Simulation summary

Q: What does PBEsol+DMFT give for Al3W2Mo (P2/m)?
A: The γel is 8.106 mJ/(mol K²).

Q: What does PBEsol+DMFT give for VCr₂CoRh₄ (No. 139) (at 6 GPa)?
A: The γel is 57.648 mJ/(mol K²).

Q: What does PBEsol+DMFT give for Ta₇Ni (No. 229)?
A: The γel is 22.400 mJ/(mol K²).

Task: estimate the PBEsol+DMFT result for Ni₇Zn (No. 225).
Answer: γel 102.08 mJ/(mol K²)

Task: estimate the PBEsol+DMFT result for NbRu₅ (No. 189).
Answer: γel 17.514 mJ/(mol K²)

Task: estimate the PBEsol+DMFT result for Ti₃CN₂ (No. 8).
Answer: γel 14.298 mJ/(mol K²)

Task: estimate the PBEsol+DMFT result for L12 PtNi₃.
Answer: γel 40.84 mJ/(mol K²)

Q: What does PBEsol+DMFT give for Ni3Pt2Ag (Cm)?
A: The γel is 66.78 mJ/(mol K²).